* ThNI (P4/nmm): HSE calculated minimum direct band gap 3.76 eV